DFT results

We ran DFT-r2SCAN on KAgAlF6 (space group C2, #5) and found that its number of 2p electrons per fluorine atom in filled states is 5.7 and its fluorine 2p band centre (filled states only, valence band top at zero) is -3.11 eV.